| Crystal | Space group | Method | Unit-cell volume [Å³] | Number of formula units Z |
|---|---|---|---|---|
| PbCdS2 | I-42d, no. 122 | PET-MAD-S 1.6 (machine-learned potential) | 426.9 | 4 |